Computed values

Ba$_2$Au$_6$GaBi (C2/m) | r2SCAN | DOS(E$_F$): 0.42 per eV per atom
RaAg2SiS4 (I222) | r2SCAN | electron effective mass: 0.29 m0
Hf$_3$Ir$_2$Zn (P4/mmm) | r2SCAN | Hf 5d partial density of states at the Fermi level per eV per Hf atom: 0.57 | Ir 5d partial density of states at the Fermi level per eV per Ir atom: 0.54 | Zn 3d partial density of states at the Fermi level per eV per Zn atom: 0.012
LaMn7O12 (Im-3), at 8 GPa | PBEsol+DMFT | largest screened d-shell local moment in the paramagnetic phase: 3.948 Bohr magnetons | maximum instantaneous local moment of a d shell: 4.027 Bohr magnetons
LaB$_6$ (Pm-3m), neutral vacant boron site (Vac$_{\mathrm{B}}$), μ_B at the B-rich limit | r2SCAN | defect formation energy: 3.4 eV
CaV0.875Sn0.125O3 (Pnma), random alloy | r²SCAN+U | enthalpy of formation: -2.9 eV/atom
C$_{11}$H$_{12}$N$_2$O$_2$ (P-1) | r²SCAN+rVV10 | E$_{hull}$: 264 meV/atom | atomisation energy per atom: 4.85 eV/atom | mass density: 1.40 g/cc
SrWBS$_5$ (Cmme) | r2SCAN | mass density: 4.04 g/cc | E$_{hull}$ (compound itself excluded from the hull): 320 meV/atom | atomisation energy per atom: 4.66 eV/atom | total DOS at the Fermi energy: 0.13 per eV per atom
Na$_4$ScRh$_3$O$_8$ (R-3m) | r²SCAN shifted to the HSE06 gap | photon energy at which the direct absorption coefficient reaches 1 μm⁻¹: 3.42 eV | calculated absorption onset relative to the band gap: 0.26 eV | photon energy at which the direct absorption coefficient reaches 10 μm⁻¹: 3.74 eV | α$_{dir}$(589 nm): 0.00 per μm | maximum theoretical PV efficiency for a 0.5-micrometer-thick absorber (direct absorption only): 1.7 %
InAsS$_4$ (I-4), molybdenum on the arsenic site (Mo$_{\mathrm{As}}$) | r²SCAN+rVV10 with HSE06 band edges | no. of unpaired electrons for defect charge +1: 0.00 | no. of unpaired electrons for defect charge 0: 1 | no. of unpaired electrons for defect charge -1: 2
Cs2AmO2F4 (C2/m) | r²SCAN shifted to the HSE06 gap | static refractive index n(0): 1.64 | electronic dielectric constant: 2.68 | real refractive index (589 nm): 1.66 | Δn(λ → ∞): 0.233 | Δn at 589 nm: 0.248 | reciprocal dispersive power: 46
Cr(BF4)F (C2/c) | r²SCAN+U | stiffness coefficient c$_{46}$: -0.2 GPa
BaCoOS (Cmcm) | r2SCAN | pressure coefficient of the band gap dE_g/dP: -22.7 meV/GPa | calculated slope of E$_g$ versus the natural logarithm of volume: 1.54 eV | calculated volume deformation potential of the minimum direct band gap: 1.58 eV | d ln M/d ln V: 0.24 | bulk modulus: 67.8 GPa
Cu$_2$GaAlTe$_4$ (101) (I-42m), terminated by half a plane of Ga over Te | r²SCAN+rVV10 | γ$_{surf}$: 0.7 J m-2
Sr$_2$MgSbAs (Cmc2$_1$) | r²SCAN+rVV10 shifted to the HSE06 gap | static refractive index n(0): 2.87 | electronic dielectric constant: 8.26 | real refractive index (589 nm): 3.47 | Δn(λ → ∞): 0.029 | Δn at 589 nm: 0.075 | photon energy at which the direct absorption coefficient reaches 1 μm⁻¹: 1.58 eV
4H-SiC, beryllium-nitrogen pair (Be$_{\mathrm{Si}}$–N$_{\mathrm{C}}$) | r2SCAN | minimum energy found with respect to the nearest pair for charge -1 and defect–defect distance 3.61 Å: 1.00 eV | minimum energy found with respect to the nearest pair for charge -1 and defect–defect distance 3.62 Å: 0.99 eV
Sc$_4$Te$_4$Se (C2/m) | r²SCAN+rVV10 | average volume per atom: 26 Å^3/atom
NaLiCa$_2$Lu$_2$Si$_2$O$_8$F$_4$ (100) (I4$_1$/acd) | r2SCAN (remark: may be polar) | γ$_{surf}$: 1.4 J m-2
Nd$_2$O$_2$(CN$_2$) (P-3m1), positive charge carriers (holes) | HSE06 | peak τ-scaled power factor σS²/τ at 300 K: 20 ×10¹⁰ W/(m K² s) | peak τ-scaled power factor σS²/τ at 600 K: 43 ×10¹⁰ W/(m K² s) | peak τ-scaled power factor σS²/τ at 900 K: 55 ×10¹⁰ W/(m K² s)
VWMoCr (F-43m) | r2SCAN | R at λ = 450 nm: 57 % | R at λ = 550 nm: 58 % | R at λ = 633 nm: 61 % | R at λ = 650 nm: 61 %
ordered Sn$_{0.125}$Ge$_{0.75}$Si$_{0.125}$ (R3m) | HSE06 | calculated bandgap: 0.3 eV
HoNiBi (F-43m) | v2-sregTM | density of states within about 0.2 eV of the Fermi energy: 2.624 states/eV per atom | avg. Fermi velocity v$_F$: 0.766 10⁵ m/s | spin polarisation near the Fermi level: -85.16 % | largest local spin magnetic moment μ$_{spin}$: 3.647 Bohr magnetons
NdMn$_3$V$_4$O$_{12}$ (R-3) | r²SCAN+U | Curie temperature excluding 4f moments: 324 K | magnetic ordering temperature in the mean-field approximation with 4f moments omitted: 469 K | paramagnetic Curie temperature θ$_p$ with 4f moments omitted: 353 K | spin-wave bandwidth: 217 meV | spin stiffness D: 125 meV Å² | exchange stiffness A: 4.8 pJ/m
NbAgAu$_2$ (P4/mmm) | r2SCAN | closest Nb–Au contact distance: 2.89 Å | Ag–Ag nearest-neighbor distance: 2.90 Å